Ho2Te4O11 (space group C2/c) was studied in r2SCAN, where its phonon contribution to the entropy (T = 50 K) equals 36 J/(mol K), its phonon contribution to the entropy (T = 100 K) equals 116 J/(mol K), its phonon contribution to the entropy (T = 200 K) equals 269 J/(mol K), its phonon contribution to the entropy (T = 298 K) equals 391 J/(mol K), its phonon contribution to the entropy (T = 600 K) equals 649 J/(mol K) and its phonon contribution to the entropy (T = 1000 K) equals 857 J/(mol K).
Within r2SCAN, Zr3NbRu2 (space group P4/mmm) is found to have a formation energy relative to the convex hull of 48 meV atom⁻¹, a cohesive energy of the solid of 6.45 eV per atom, a density of states at the Fermi level of 0.64 per eV per atom, an unrenormalised electronic heat capacity coefficient of 9.06 mJ/(mol K²) and a D_calc of 8.59 g/cm3.
Within r2SCAN, WNiP2 (space group P6_3/mmc) is found to have a formation energy relative to the convex hull of 0.0 meV atom⁻¹, a cohesive energy of the solid of 5.36 eV per atom, a density of states at the Fermi level of 0.24 per eV per atom, an unrenormalised electronic heat capacity coefficient of 2.20 mJ/(mol K²), a D_calc of 9.42 g/cm3 and an E_form (SOC) of -0.488 eV per atom.
Within PBEsol+DMFT, BaTiP2 (space group R-3m) (on the lattice of BaHfP2) is found to have a Sommerfeld coefficient of 2.088 mJ/(mol K²).
Within r2SCAN, Ta2RhSi2 (space group C2/m) is found to have a formation energy relative to the convex hull of 88 meV atom⁻¹, a cohesive energy of the solid of 6.82 eV per atom, a density of states at the Fermi level of 0.31 per eV per atom, an unrenormalised electronic heat capacity coefficient of 3.65 mJ/(mol K²), a D_calc of 11.6 g/cm3 and an E_form (SOC) of -0.677 eV per atom.
anhydrite (calcium sulphate) (CaSO4) (space group Cmcm) was studied in r2SCAN, where its constant-volume heat capacity at 50 K equals 16.8 J/(mol K), its constant-volume heat capacity at 100 K equals 46.2 J/(mol K), its constant-volume heat capacity at 200 K equals 78.6 J/(mol K), its constant-volume heat capacity at 298 K equals 98.4 J/(mol K), its constant-volume heat capacity at 600 K equals 128.4 J/(mol K) and its constant-volume heat capacity at 1000 K equals 141.0 J/(mol K). When it is measured, the heat capacity is 23.82 cal/(mol K) (anhydrite (insoluble), 298 K).
Within r2SCAN, Co2RuZnN (space group P4/mmm) is found to have a formation energy relative to the convex hull of 48 meV atom⁻¹, a cohesive energy of the solid of 4.40 eV per atom, a density of states at the Fermi level of 0.45 per eV per atom, an unrenormalised electronic heat capacity coefficient of 5.30 mJ/(mol K²) and a D_calc of 8.93 g/cm3.
Fe5Pt6Cu (space group Cmmm) was studied in r2SCAN, where its formation energy relative to the convex hull equals 13 meV atom⁻¹, its cohesive energy of the solid equals 5.43 eV per atom, its density of states at the Fermi level equals 0.45 per eV per atom, its unrenormalised electronic heat capacity coefficient equals 12.8 mJ/(mol K²), its D_calc equals 15.06 g/cm3 and its E_form (SOC) equals -0.308 eV per atom.